Simulation summary

According to r2SCAN+U, MnTi4P6O24 (space group R-3) has a root-mean-square displacement of Mn along one axis at 298 K of 0.103 angstrom, a root-mean-square displacement of Ti along one axis at 298 K of 0.067 angstrom, a root-mean-square displacement of P along one axis at 298 K of 0.068 angstrom and a root-mean-square displacement of O along one axis at 298 K of 0.104 angstrom.

According to r2SCAN+U, monoclinic CrKF3 has a potassium electric field gradient (V_zz) of -0.85 ×10²¹ V/m², a K-site field-gradient asymmetry parameter of 0.29, a magnitude of C_Q(K) of 1.24 MHz and a highest-frequency K NQR line of 0.630 MHz.